Computed values

Compound, Space group, Theory, Result
O6Sr2WY, No. 12, r2SCAN+U, stiffness coefficient c46 -12.0 GPa
CGe2Mo2Y2, No. 12, r2SCAN meta-GGA, stiffness coefficient c46 4.8 GPa
Mn3S8Zr3, No. 166, r2SCAN meta-GGA, stiffness coefficient c11 122 GPa; stiffness coefficient c12 63.0 GPa; stiffness coefficient c13 53.1 GPa; stiffness coefficient c33 119 GPa; stiffness coefficient c44 20.8 GPa; stiffness coefficient c14 4.4 GPa
AlTi, No. 141, r2SCAN meta-GGA, stiffness coefficient c11 160 GPa; stiffness coefficient c12 154 GPa; stiffness coefficient c13 49.0 GPa; stiffness coefficient c33 256 GPa; stiffness coefficient c44 76.7 GPa; stiffness coefficient c66 162 GPa